Formula & Symmetry & System & Functional & Remark & Result \\
\hline
ScTi2S4 & C2/m & - & DFT-r2SCAN & - & minimum Ti–S interatomic distance 2.42 Å; minimum Sc–S interatomic distance 2.56 Å \\
Ag1 Br2 Cl1 Li2 & Cmc21 & - & r2SCAN+rVV10 shifted to the HSE06 gap & - & zero-frequency electronic refractive index 1.74; high-frequency relative permittivity 3.02; real refractive index (589 nm) 1.77; optical anisotropy Δn in the long-wavelength limit 0.007; Δn at 589 nm 0.008; Abbe value 36 \\
CrIrF6 & R-3 & - & r2SCAN+U & - & mean Cr on-site force constant 417 N/m; mean Ir on-site force constant 616 N/m; mean F on-site force constant 171 N/m \\
B12 H12 I1 K3 & R-3m & p-type transport & r2SCAN + spin-orbit coupling & - & Seebeck coefficient at 600 K and a carrier concentration of 1e+18 cm⁻³ 749 μV K⁻¹; Seebeck coefficient at 600 K and a carrier concentration of 1e+19 cm⁻³ 551 μV K⁻¹; Seebeck coefficient at 600 K and a carrier concentration of 1e+20 cm⁻³ 352 μV K⁻¹; Seebeck coefficient at 600 K and a carrier concentration of 1e+21 cm⁻³ 151 μV K⁻¹ \\
C30H26Cu3N4O10 & P-1 & - & r2SCAN+rVV10 & - & calculated Eg 0.79 eV \\
rock-salt ZrC & - & +2% uniaxial strain along [111], other dimensions held & DFT-HSE06 & - & N(E) within ~0.2 eV of EF 0.105 states/eV per atom; strain energy per atom 7.592 meV/atom; axial stress under uniaxial loading (tensile positive) 9.253 GPa \\
Co1 Cu1 O7 P2 & P1 & - & r2SCAN+U & - & shear modulus G 38.0 GPa; Young modulus 101 GPa; Poisson coefficient 0.33; crystal density 4.08 g/cm3; inverse volume compressibility 68.4 GPa; A^U 5.9 \\
Eu1 Ge2 I6 & C2/m & - & r2SCAN+rVV10 shifted to the HSE06 gap & - & calculated absorption threshold measured from the band-gap energy 0.46 eV; direct absorption onset at α = 10 μm⁻¹ 4.78 eV; direct optical absorption coefficient α at λ = 589 nm 0.00 per μm; ideal solar cell efficiency for a 0.5 μm thick absorber with direct absorption only 9.7 % \\
Ge4 Pd6 Y1 & P-6m2 & - & DFT-r2SCAN & - & atomic volume 16.3 Å^3/atom \\
Nd3 O7 Ta1 & C2221 & - & DFT-r2SCAN & signs depend on the cell's orientation & electronic contribution to the Pockels coefficient r41 0.04 pm/V; electronic contribution to the Pockels coefficient r63 0.03 pm/V; electronic contribution to the Pockels coefficient r52 0.04 pm/V \\
Zr3NbTi2Ge4 & Amm2 & +1.6% biaxial strain in the (100) plane & DFT-PBEsol & - & atomic volume 17.7 Å^3/atom \\
Ag1 O6 Sb1 Sr2 & P21/c & - & DFT-r2SCAN & - & rms vibrational amplitude of Ag in the a direction at 298 K 0.067 Å; rms displacement of Ag along the b axis at 298 K 0.061 Å; rms vibrational amplitude of silver in the c direction at 298 K 0.083 Å; rms vibrational amplitude of Sr in the a direction at 298 K 0.086 Å; rms displacement of Sr along the b axis at 298 K 0.095 Å; rms vibrational amplitude of strontium in the c direction at 298 K 0.096 Å \\
Hg1 I6 Li2 Mg1 & R3 & - & r2SCAN+rVV10 shifted to the HSE06 gap & - & calculated absorption threshold measured from the band-gap energy 0.12 eV; direct absorption onset at α = 10 μm⁻¹ 3.23 eV; direct optical absorption coefficient α at λ = 589 nm 0.00 per μm; ideal solar cell efficiency for a 0.5 μm thick absorber with direct absorption only 6.4 % \\
Ge1 Hf3 O8 & P-43m & H interstitial (H_i) & DD-RSH-CAM & - & transition level (+/-) above Ev 5.10 eV; transition level (+/-) below Ec 2.11 eV \\
Ga1 Ge1 La1 Rh2 & I4mm & - & DFT-r2SCAN & - & germanium 4p occupation number per atom 2.7; centroid of the occupied Ge 4p PDOS (EF = 0) -3.42 eV \\
Ba4Cd2BiAs3 & Cm & - & r2SCAN+SOC & doubtful: the gap is so narrow that the bands may be inverted & hole conductivity effective mass (directional harmonic mean) 0.273 m_0 \\